## tetragonal CuInS$_2$ (110) on a tetragonal AlInP$_2$ (100) [zincblende (110)] substrate
r²SCAN+rVV10 results
work of separation: 1.73 J m-2
min. cross-interface atomic distance: 2.27 angstrom
interface dipole energy: -0.12 eV

## Gd$_3$FeO$_6$ [Cmc2$_1$, No. 36]
r²SCAN+U shifted to the HSE06 gap results
photon energy at which the direct absorption coefficient reaches 1 μm⁻¹: 4.60 eV
calculated onset energy in excess of the band gap E$_g$: 0.26 eV
photon energy at which the direct absorption coefficient reaches 10 μm⁻¹: 4.80 eV
absorption coefficient at 589 nm from direct transitions: 0.00 per μm
ideal solar cell efficiency for a 0.5 μm thick absorber with direct absorption only: 0.0 %

## Ta$_2$WMn [Fm-3m, No. 225]
r²SCAN results
average Bader charge of Ta: 0.71 e
average Bader charge of W: -1.05 e
average Bader charge of Mn: -0.36 e

## RaLa$_2$Cr$_2$TiO$_9$ [Cmmm, No. 65]
r²SCAN+U results
volume: 12 Å³ per atom

## ordered CdSnSb$_{0.5}$As$_{1.5}$ [C2, No. 5], at T = 600 K
r²SCAN+rVV10 results
median free path ℓ of the phonons that carry heat: 73 nm
median speed of heat-carrying phonons: 2.0 km/s
thermal-conductivity-weighted median phonon lifetime: 33 ps

## CuPdSbS$_3$ [P2$_1$2$_1$2$_1$, No. 19], Te substituting for Sb, in the growth environment that most promotes this defect
r²SCAN with HSE06 band edges results
formation energy (E$_F$ = E$_g$/2): 0.33 eV

## MgAgCl$_3$ [R-3, No. 148]
GGA-PBEsol results
electron band mass: 0.32 m0

## δ-hafnium nitride
r²SCAN results
magnetization M: 0.0 μB/atom

## MnPdAuZn [I-4m2, No. 119]
r²SCAN results
Mn 3d orbital occupancy per atom: 5.5
Mn 3d-band center vs. E$_F$ (occupied states): -3.34 eV
Pd 4d orbital occupancy per atom: 9.5
Pd 4d-band center vs. E$_F$ (occupied states): -3.37 eV
Au 5d orbital occupancy per atom: 9.7
Au 5d-band center vs. E$_F$ (occupied states): -5.39 eV

## Cs$_2$TlPuBr$_6$ [Pmmn, No. 59]
r²SCAN+U results
Pu–Br nearest-neighbor distance: 2.86 angstrom
Tl–Br nearest-neighbor distance: 3.23 angstrom
Cs–Br nearest-neighbor distance: 3.70 angstrom

## Nb3SnC [Cmcm], +2% biaxial strain in the (100) plane
GGA-PBEsol results
mean in-plane normal stress in the tension-positive convention: 3.846 GPa

## CoNiIr$_2$ [Cm, No. 8]
r²SCAN results
DOS at the Fermi level (SOC included): 1.18 per eV per atom
cohesive energy with SOC: 5.46 eV per atom

## In(SeO$_4$)(OH) [P2$_1$/c, No. 14]
HSE06+D3 results
calculated minimum vertical gap between the valence and conduction bands: 4.61 eV
calculated E$_g$ (with SOC): 4.55 eV
density: 4.52 g/cc
signed distance to the hull of all other phases (positive above): 7 meV per atom

## MnS$_6$F$_2$ [C2/m, No. 12], -3.6% (010) biaxial strain, out-of-plane dimension fixed
r²SCAN+SOC results
largest atomic spin magnetic moment: 4.523 Bohr magnetons
largest single-atom μ$_{orb}$ (magnitude): 0.000 Bohr magnetons

## Cu₂HgSnSeS₂Te [Cm]
GGA-PBEsol results
lowest zone-center optical phonon frequency (negative if imaginary): 35.19 cm^-1

## FeSc$_2$Al$_2$O$_6$N [P6$_3$mc, No. 186]
r²SCAN+U results
twist rate of the spin spiral: 745 ° per nm
spin-spiral period: 5 angstrom
deviation from collinearity of the nearest mutually rotated spins in the spin spiral: 60 degrees

## HfMnP [Pnma]
r²SCAN results
plasma energy ħω_p: 2.09 eV
RMS Fermi velocity: 3.38 ×10⁵ m/s
product of electrical resistivity ρ and carrier mean free path λ: 40.5 ×10⁻¹⁶ Ω m²
smallest principal plasma frequency: 1.67 eV
maximum plasma energy ħω_p: 2.36 eV
electrical resistivity times electron mean free path (ρ·λ) for transport along the best axis: 31.4 ×10⁻¹⁶ Ω m²

## ordered Si$_{0.5}$Ge$_{0.5}$ [C2/c, No. 15]
HSEsol results
volume: 21 Å³ per atom

## double perovskite Ba$_2$MgTeO$_6$
HSE results
optical permittivity ε$_{opt}$: 3.61
refraction index: 1.90
birefringence magnitude: 0.000
R (below E$_g$): 0.096
electronic polarizability volume: 15.0 Å³ per formula unit

## Sr$_2$Au$_3$SnGe$_4$ [P-4m2, No. 115]
r²SCAN results
mean ε2 over 800–2500 nm (interband only, no Drude term): 43

## ordered MgAs$_{0.5}$Sb$_{1.5}$ [Cmc2$_1$, No. 36]
HSE results
calculated band gap: 0.4 eV

## Lu2Cu2SrPbS6 [Amm2], +0.75% uniaxial strain along [100]
HSE results
calculated minimum direct band gap: 2.691 eV
directional harmonic mean hole mass ⟨1/m$_h$*⟩⁻¹: 1.444 m0
E$_{strain}$: 0.369 meV per atom
longitudinal stress in uniaxial tension (+) or compression (−): 0.734 GPa

## BaPd [Cmcm, No. 63]
r²SCAN results
principal EFG component V$_{zz}$ at the Ba site: -4.39 ×10²¹ V/m²
electric field gradient asymmetry η at the barium nucleus: 0.11
absolute value of the nuclear quadrupole coupling constant of barium: 25.0 MHz
max. NQR freq. (Ba): 12.5 MHz

## ZrTaRu$_2$ [P4/mmm, No. 123]
r²SCAN results
DOS at E$_F$: 0.75 per eV per atom